Computed values

| compound | space group | case | theory | result |
|---|---|---|---|---|
| scandium gallium aluminum nitride ScGa3Al2N6 | C222, no. 21 | - | PET-OMAD-S (machine-learned potential) | lowest ω_opt(Γ) (< 0 if imaginary) 164.1 1/cm |
| LaY2RhPd2Al3 | Amm2, no. 38 | +1.5% axial strain in the [001] direction | PBEsol | cell volume per atom 19.8 Å3/atom |